DFT results

Formula; Space group; Theory; Result
Ga3B4P7; R3m, no. 160; PBEsol; cell volume (hexagonal axes, 42 atoms) 628.8 Å³
ZrSiO4; P63mc; PBEsol; "cell volume 280.1 Å³; number of atoms in the cell 12"
Pb2ThKrO4; P4/mmm, no. 123; r2SCAN+rVV10; cell volume (Z = 1) 172.5 Å³
FrCrTe2; R-3m, no. 166; r2SCAN; "cell volume (hexagonal axes) 405.3 Å³; number of atoms in the cell 12"
Zr6RuIr; I4/mmm, no. 139; r2SCAN; cell volume (16 atoms) 323.2 Å³
Pb2BiTaO6; R-3; vdW-DF-cx; "cell volume (hexagonal axes) 453.4 Å³; number of atoms in the cell 30; volume per atom 15.11 Å³"
elpasolite Rb2NaFeF6; -; PBEsol; cell volume (40 atoms) 599.7 Å³
Ti2TaNbGe4As4; I4mm, no. 107; HSEsol; "cell volume 387.3 Å³; number of formula units Z 2"
VTiSi4; F222, no. 22; PBE; "cell volume (Z = 4) 324.5 Å³; volume per atom 13.52 Å³"
BaYNaTe3; Cmcm, no. 63; PBEsol; "cell volume 783.3 Å³; number of atoms in the cell 24"
YAgS2; C2, no. 5; r2SCAN; "cell volume 177.8 Å³; number of formula units Z 2"
gold; -; SevenNet-l3i5 (machine-learned potential); cell volume (4 atoms) 72.52 Å³
SiC7; P-43m, no. 215; PET-OMAD-S (machine-learned potential); "cell volume (Z = 1) 54.39 Å³; volume per atom 6.799 Å³"
MnPSe; Pmn21, no. 31; r2SCAN; "cell volume 86.91 Å³; number of atoms in the cell 6; volume per atom 14.48 Å³"
Ca2WSeO8; P2/c, no. 13; PET-OMAD-S+D3(BJ) (machine-learned potential); "cell volume (24 atoms) 293.9 Å³; volume per atom 12.24 Å³"
KV4O10; Cmcm; r2SCAN+U; cell volume (Z = 4) 796.8 Å³
vacancy-ordered double perovskite rubidium hexabromotellurate(IV); -; HSE06; cell volume (36 atoms) 1326 Å³
BaSO4; F-43m; PBE; "cell volume 411.2 Å³; number of formula units Z 4; volume per atom 17.13 Å³"
C12H14Cl2P2O8; P-1, no. 2; rVV10; cell volume (Z = 1) 406.6 Å³
PtIr2O6; Pnnm, no. 58; r2SCAN; cell volume (18 atoms) 192.6 Å³
AuGaTe2; Ibam; r2SCAN+rVV10; cell volume (16 atoms) 458.2 Å³
CdHgS2; P3m1; PBEsol; "cell volume 100.5 Å³; number of formula units Z 1"
La2Cu2Ge3; Cmcm; r2SCAN; cell volume (Z = 4) 573.2 Å³
SrGa2; P6/mmm; r2SCAN; "cell volume (Z = 1) 76.93 Å³; volume per atom 25.64 Å³"
La4RuAg; C2/c, no. 15; r2SCAN; cell volume (24 atoms) 789.8 Å³
InB3N3P; R3m, no. 160; PET-OMat-S (machine-learned potential); "cell volume (hexagonal axes) 233.4 Å³; number of formula units Z 3; volume per atom 9.723 Å³"
hcp nickel; P63/mmc, no. 194; MEAM (force field); "cell volume 21.86 Å³; number of atoms in the cell 2"
Tl2Na2PBr; P4mm; PBE; cell volume (Z = 1) 181.6 Å³
Mo6InS8 Chevrel phase; -; r2SCAN; "cell volume (hexagonal axes, Z = 3) 835.4 Å³; volume per atom 18.57 Å³"
NbPtIn; P-62m, no. 189; MACE-MPA-0 (machine-learned potential); "cell volume 160.0 Å³; number of atoms in the cell 9"
Mg3Zn3S2Se4; P3m1; r2SCAN; "cell volume 279.0 Å³; number of formula units Z 1"
TaVSe5; Pm; PET-MAD-S 1.6+D3(BJ) (machine-learned potential); cell volume (7 atoms) 188.1 Å³